Computed values

FeTa2O6 (P42/mnm); PBEsol+DMFT at 600 K; relative spectral weight of the magnetic ions at the poorer edge of that gap 4 %
MnVSe2 (P-3m1), double counting: following, kelvin: 600; PBEsol+DMFT at 600 K; relative spectral weight of the magnetic ions at the poorer edge of that gap 60 %
beta-MnO2 (P42/mnm), double counting: following, kelvin: 600; PBEsol+DMFT at 600 K; relative spectral weight of the magnetic ions at the poorer edge of that gap 54 %
NiNb2O6 (P42/mnm); PBEsol+DMFT at 600 K; relative spectral weight of the magnetic ions at the poorer edge of that gap 1 %
FeO (Immm), double counting: following, kelvin: 600; PBEsol+DMFT at 600 K; relative spectral weight of the magnetic ions at the poorer edge of that gap 0.0 %
LiMnTiBr6 (P312); PBEsol+DMFT at 600 K; relative spectral weight of the magnetic ions at the poorer edge of that gap 85 %